DFT results

compound	space group	case	theory	remark	result	experiment
barium cobalt nitride (BaCoN)	Pnma, no. 62	-	DFT-r2SCAN	-	bulk elastic modulus 54 GPa	-
intermetallic Ta3V3Pt2	Pmm2, no. 25	-	DFT-r2SCAN	-	calculated electronic band gap 0.00 eV	-
RbAlF4	P4/mmm	-	DFT-r2SCAN	-	effective mass of holes in the a–b plane 5.2 m_e; hole effective mass along the c axis 5.0 m_e	-
Zn2Si2As3P	C2, no. 5	-	DFT-r2SCAN	-	electron m* (∥ b) 0.30 m_e; effective mass m_n* for electrons 4° away from the c axis 0.40 m_e; CB effective mass m_e* at 4° from the a* direction 0.45 m_e	-
titanium vanadium carbide (TiV5C6)	C2/m, no. 12	-	DFT-r2SCAN	-	shear modulus μ 220 GPa; Young's modulus 534 GPa	-
cadmium lead fluoride (CdPbF6)	R-3, no. 148	-	DFT-r2SCAN	-	static dielectric constant 7.0	-
cubic Sc2O3	Ia-3	Al on Sc's site next to a vacancy of Sc	DFT-HSE06	the host may rearrange around Al_Sc–v_Sc(+2); shallow levels aren't counted	highest charge state in which the defect is stable 2 e	-
BaGeN2	I-42d, no. 122	-	DFT-r2SCAN	-	average volume of barium atoms by Bader partitioning 22.7 Å^3; average volume of germanium atoms by Bader partitioning 9.4 Å^3; average volume of nitrogen atoms by Bader partitioning 15.5 Å^3	-
cesium indium bromide (Cs4InBr6)	P4/mnc, no. 128	-	r2SCAN+rVV10	-	absolute value of eQV_zz/h at the indium nucleus 153 MHz; highest zero-field quadrupole resonance frequency of the In nuclei 25.5 MHz	-
Ba3As2P4O16	C2/c, no. 15	potassium incorporated on the barium sublattice, 8f lattice site located at 0.21, 0.07, 0.77	r2SCAN with HSE06 band edges	further charges may be stable	N_unpaired (q = 0) 1; N_unpaired (q = -1) 0.00	-
Ge2Si3C5	Imm2, no. 44	nanosheet, 1-layer	DFT-PBEsol	doubtful	work function Φ 4.58 eV	-
indium aluminum nitride (InAlN2)	R-3m, no. 166	+3.6% biaxial strain parallel to (0001), zero out-of-plane strain	DFT-r2SCAN	-	calculated lowest direct band-gap energy E_dir 2.144 eV	Al0.5In0.5N (alloy, wurtzite, P63mc): optical gap = 2.56 eV (film, sputtered on sapphire, degenerate n-type 10^20-10^21 cm-3, Burstein-Moss shifted)